First-principles data

DFT-r2SCAN predicts that Al<sub>4</sub>Ge<sub>2</sub>IrY (space group R-3m, #166) has an imaginary part of the interband dielectric function at 0.5 eV of 12, an imaginary part of the interband dielectric function at 0.75 eV of 16, an imaginary part of the interband dielectric function at 1 eV of 15, an imaginary part of the interband dielectric function at 1.25 eV of 12, an imaginary part of the interband dielectric function at 1.5 eV of 14 and an imaginary part of the interband dielectric function at 2 eV of 30.
DFT-r2SCAN predicts that TiW (space group Pmmn, #59) has an imaginary part of the interband dielectric function at 0.5 eV of 116, an imaginary part of the interband dielectric function at 0.75 eV of 67, an imaginary part of the interband dielectric function at 1 eV of 48, an imaginary part of the interband dielectric function at 1.25 eV of 28, an imaginary part of the interband dielectric function at 1.5 eV of 21 and an imaginary part of the interband dielectric function at 2 eV of 20.
DFT-r2SCAN predicts that Au<sub>5</sub>Mg<sub>4</sub>Pd (space group C2/m, #12) has an imaginary part of the interband dielectric function at 3 eV of 5.7 and an imaginary part of the interband dielectric function at 5 eV of 3.8.
DFT-r2SCAN predicts that UBe13 (space group Fm-3c) has an imaginary part of the interband dielectric function at 3 eV of 16 and an imaginary part of the interband dielectric function at 5 eV of 11.
DFT-r2SCAN predicts that LaMg<sub>3</sub>Zn<sub>3</sub> (space group P6<sub>3</sub>/m, #176) has an imaginary part of the interband dielectric function at 3 eV of 7.6 and an imaginary part of the interband dielectric function at 5 eV of 4.1.
DFT-r2SCAN gives AlNi<sub>2</sub>Ti<sub>5</sub>Zr<sub>2</sub> (space group P4/mbm, #127) an imaginary part of the interband dielectric function at 0.5 eV of 64, an imaginary part of the interband dielectric function at 0.75 eV of 55, an imaginary part of the interband dielectric function at 1 eV of 42, an imaginary part of the interband dielectric function at 1.25 eV of 35, an imaginary part of the interband dielectric function at 1.5 eV of 30 and an imaginary part of the interband dielectric function at 2 eV of 26.
DFT-r2SCAN gives AlGa<sub>5</sub>In<sub>2</sub> (space group P-1, #2) an imaginary part of the interband dielectric function at 3 eV of 9.9 and an imaginary part of the interband dielectric function at 5 eV of 1.6.
DFT-r2SCAN gives AsPd<sub>3</sub>Sb<sub>2</sub>Sr<sub>2</sub> (space group Immm, #71) an imaginary part of the interband dielectric function at 0.5 eV of 31, an imaginary part of the interband dielectric function at 0.75 eV of 21, an imaginary part of the interband dielectric function at 1 eV of 16, an imaginary part of the interband dielectric function at 1.25 eV of 14, an imaginary part of the interband dielectric function at 1.5 eV of 13 and an imaginary part of the interband dielectric function at 2 eV of 11.
DFT-r2SCAN predicts that TaNi4Cu (space group F-43m) has an imaginary part of the interband dielectric function at 3 eV of 20 and an imaginary part of the interband dielectric function at 5 eV of 9.5.
DFT-r2SCAN predicts that Ag<sub>5</sub>Ca<sub>2</sub>Ga<sub>5</sub> (space group Pmmm, #47) has an imaginary part of the interband dielectric function at 0.5 eV of 80, an imaginary part of the interband dielectric function at 0.75 eV of 49, an imaginary part of the interband dielectric function at 1 eV of 26, an imaginary part of the interband dielectric function at 1.25 eV of 22, an imaginary part of the interband dielectric function at 1.5 eV of 21 and an imaginary part of the interband dielectric function at 2 eV of 13.
DFT-r2SCAN predicts that PtTi3Se6 (space group R-3) has an imaginary part of the interband dielectric function at 3 eV of 10 and an imaginary part of the interband dielectric function at 5 eV of 7.8.
DFT-r2SCAN predicts that ThCr2Si2-type As<sub>2</sub>BaRu<sub>2</sub> (space group I4/mmm, #139) has an imaginary part of the interband dielectric function at 3 eV of 9.8 and an imaginary part of the interband dielectric function at 5 eV of 7.7.
DFT-r2SCAN predicts that CuLa<sub>2</sub>Pt (space group Pmc2<sub>1</sub>, #26) has an imaginary part of the interband dielectric function at 3 eV of 11 and an imaginary part of the interband dielectric function at 5 eV of 7.5.
DFT-r2SCAN predicts that Ce<sub>2</sub>O<sub>2</sub>Sn (space group I4/mmm, #139) has an imaginary part of the interband dielectric function at 3 eV of 4.3 and an imaginary part of the interband dielectric function at 5 eV of 7.2.
DFT-r2SCAN predicts that Cu<sub>3</sub>S<sub>3</sub>SeSi (space group Cm, #8) has an imaginary part of the interband dielectric function at 3 eV of 1.6 and an imaginary part of the interband dielectric function at 5 eV of 8.3.
DFT-r2SCAN predicts that RhS<sub>2</sub>SeY<sub>4</sub> (space group P2/m, #10) has an imaginary part of the interband dielectric function at 0.5 eV of 45, an imaginary part of the interband dielectric function at 0.75 eV of 25, an imaginary part of the interband dielectric function at 1 eV of 13, an imaginary part of the interband dielectric function at 1.25 eV of 7.6, an imaginary part of the interband dielectric function at 1.5 eV of 5.0 and an imaginary part of the interband dielectric function at 2 eV of 6.0.
DFT-r2SCAN predicts that Ag<sub>2</sub>PtY<sub>5</sub> (space group Pbam, #55) has an imaginary part of the interband dielectric function at 0.5 eV of 57, an imaginary part of the interband dielectric function at 0.75 eV of 50, an imaginary part of the interband dielectric function at 1 eV of 36, an imaginary part of the interband dielectric function at 1.25 eV of 27, an imaginary part of the interband dielectric function at 1.5 eV of 22 and an imaginary part of the interband dielectric function at 2 eV of 14.
r2SCAN+rVV10 predicts that Ca5Ag2N2 (space group C2/m) has an imaginary part of the interband dielectric function at 0.5 eV of 26, an imaginary part of the interband dielectric function at 0.75 eV of 11, an imaginary part of the interband dielectric function at 1 eV of 11, an imaginary part of the interband dielectric function at 1.25 eV of 11, an imaginary part of the interband dielectric function at 1.5 eV of 11 and an imaginary part of the interband dielectric function at 2 eV of 12.
DFT-r2SCAN gives HfZr3N (space group Cm) an imaginary part of the interband dielectric function at 0.5 eV of 61, an imaginary part of the interband dielectric function at 0.75 eV of 38, an imaginary part of the interband dielectric function at 1 eV of 35, an imaginary part of the interband dielectric function at 1.25 eV of 29, an imaginary part of the interband dielectric function at 1.5 eV of 27 and an imaginary part of the interband dielectric function at 2 eV of 23.
DFT-r2SCAN gives Cu<sub>3</sub>Ge<sub>4</sub>RhSr<sub>2</sub> (space group P-4m2, #115) an imaginary part of the interband dielectric function at 3 eV of 6.9 and an imaginary part of the interband dielectric function at 5 eV of 7.3.
DFT-r2SCAN gives La6ZnIn5 (space group Cmmm) an imaginary part of the interband dielectric function at 0.5 eV of 15, an imaginary part of the interband dielectric function at 0.75 eV of 28, an imaginary part of the interband dielectric function at 1 eV of 46, an imaginary part of the interband dielectric function at 1.25 eV of 42, an imaginary part of the interband dielectric function at 1.5 eV of 33 and an imaginary part of the interband dielectric function at 2 eV of 22.
r2SCAN+rVV10 predicts that dicopper selenide (space group C2/m, #12) has an imaginary part of the interband dielectric function at 3 eV of 8.2 and an imaginary part of the interband dielectric function at 5 eV of 7.9.
DFT-r2SCAN gives As<sub>2</sub>BaCu<sub>4</sub> (space group R-3m, #166) an imaginary part of the interband dielectric function at 3 eV of 9.9 and an imaginary part of the interband dielectric function at 5 eV of 7.8.
DFT-r2SCAN gives Hf2Au2Zn15 (space group R-3m) an imaginary part of the interband dielectric function at 0.5 eV of 91, an imaginary part of the interband dielectric function at 0.75 eV of 63, an imaginary part of the interband dielectric function at 1 eV of 38, an imaginary part of the interband dielectric function at 1.25 eV of 28, an imaginary part of the interband dielectric function at 1.5 eV of 24 and an imaginary part of the interband dielectric function at 2 eV of 23.
DFT-r2SCAN gives RhTaTiW (space group F-43m, #216) an imaginary part of the interband dielectric function at 0.5 eV of 55, an imaginary part of the interband dielectric function at 0.75 eV of 57, an imaginary part of the interband dielectric function at 1 eV of 52, an imaginary part of the interband dielectric function at 1.25 eV of 63, an imaginary part of the interband dielectric function at 1.5 eV of 41 and an imaginary part of the interband dielectric function at 2 eV of 42.
DFT-r2SCAN predicts that Al<sub>3</sub>CoSi<sub>2</sub>Zr<sub>3</sub> (space group P-62m, #189) has an imaginary part of the interband dielectric function at 3 eV of 19 and an imaginary part of the interband dielectric function at 5 eV of 12.
DFT-r2SCAN gives Ni2S3 (space group R-3c) an imaginary part of the interband dielectric function at 3 eV of 11 and an imaginary part of the interband dielectric function at 5 eV of 3.0.
DFT-r2SCAN gives BaGa<sub>9</sub>Ni<sub>2</sub> (space group P6/mmm, #191) an imaginary part of the interband dielectric function at 3 eV of 15 and an imaginary part of the interband dielectric function at 5 eV of 6.8.
DFT-r2SCAN predicts that Mg<sub>3</sub>NiSi<sub>3</sub> (space group C2/m, #12) has an imaginary part of the interband dielectric function at 0.5 eV of 38, an imaginary part of the interband dielectric function at 0.75 eV of 21, an imaginary part of the interband dielectric function at 1 eV of 19, an imaginary part of the interband dielectric function at 1.25 eV of 16, an imaginary part of the interband dielectric function at 1.5 eV of 14 and an imaginary part of the interband dielectric function at 2 eV of 15.
DFT-r2SCAN predicts that AlAuNb<sub>2</sub> (space group P4/mmm, #123) has an imaginary part of the interband dielectric function at 0.5 eV of 96, an imaginary part of the interband dielectric function at 0.75 eV of 43, an imaginary part of the interband dielectric function at 1 eV of 33, an imaginary part of the interband dielectric function at 1.25 eV of 28, an imaginary part of the interband dielectric function at 1.5 eV of 24 and an imaginary part of the interband dielectric function at 2 eV of 18.
DFT-r2SCAN gives Ge<sub>3</sub>La<sub>2</sub>Ni<sub>4</sub>Pt (space group P-4m2, #115) an imaginary part of the interband dielectric function at 0.5 eV of 71, an imaginary part of the interband dielectric function at 0.75 eV of 32, an imaginary part of the interband dielectric function at 1 eV of 25, an imaginary part of the interband dielectric function at 1.25 eV of 25, an imaginary part of the interband dielectric function at 1.5 eV of 19 and an imaginary part of the interband dielectric function at 2 eV of 17.
DFT-r2SCAN predicts that B<sub>2</sub>Ga<sub>2</sub>Nb<sub>3</sub>Ta (space group P3m1, #156) has an imaginary part of the interband dielectric function at 3 eV of 17 and an imaginary part of the interband dielectric function at 5 eV of 10.